Zr6IrAs2 (P-62m) | r²SCAN | B0: 135 GPa